[r2SCAN] Ba3Ga2HfO8 (P-3m1): hole mass (in the ab plane) = 4.1 m_e, hole mass (along c) = 11 m_e
[r2SCAN] orthorhombic CmP3O9 (C222_1, no. 20): hole mass (along b) = 2.3 m_e, hole mass (along a) = 13 m_e